Simulation summary

DFT-LDA gives triclinic LuAlBr2Cl4 (space group P1, #1) (remark: doubtful: it includes the strain energy of another functional's geometry) an energy relative to the composition-weighted average of LuAlCl6 and LuAlBr6 in their C2 forms of 1.201 meV atom⁻¹.